Within r2SCAN+rVV10 with HSE06 band edges, a Tl-on-Li antisite in LiTlS (P4/nmm) is found to have a zero-phonon line (ZPL) for hole capture at q = 0 of 0.85 eV, a reorganisation energy λ for hole capture by a centre of charge 0 of 0.61 eV, an avg. phonon energy (h⁺ capture at q = 0) of 19 meV and a classical barrier ΔE_b for non-radiative hole capture in the 0 charge state of 0.02 eV.